Calculated properties

At the hybrid DFT (HSE06) level, calcium metagermanate perovskite (space group Pnma) shows an optical dielectric constant of 3.86, a refractive index n of 1.97, a birefringence δ of 0.006, a reflectance in the transparent region below the gap of 0.106 and an optical polarizability of 6.03 Å³ per formula unit. At the r2SCAN+rVV10 level, P41212 TeO2(100) on I222 Ag2BaSnSe4(001) shows a W_sep of 0.300 J/m², a shortest nearest-neighbor distance across the interface of 2.39 Å and an interface dipole of -1.14 eV. At the DFT (r2SCAN) level, LaPtCu2 (space group R3m) shows a spectral reflectance R(λ) at 450 nm of 49 %, a spectral reflectance R(λ) at 550 nm of 53 %, a spectral reflectance R(λ) at 633 nm of 58 % and a spectral reflectance R(λ) at 650 nm of 58 %. According to DFT (r2SCAN), Pt3Ge (space group Imma) has a ⟨q_Bader⟩(Pt) of -0.30 e and a ⟨q_Bader⟩(Ge) of 0.91 e. At the DFT (r2SCAN) level, LaY2Pd (space group P4/mmm) shows a wavelength of the dip in reflectivity of 540 nm and a reflectance R(λ_dip) of 55 %. At the DFT (r2SCAN) level, Tl2Pd3PtS6 (space group P-3m1) shows a mean atomic volume of 22.1 Å3/atom. At the DFT (r2SCAN) level, K3NdSb2O6 (space group P-3) shows a bulk modulus K of 39 GPa. According to hybrid DFT (HSE06), K2PaIr3O12 (space group C2) has a theoretical direct gap E_g^dir of 0.65 eV.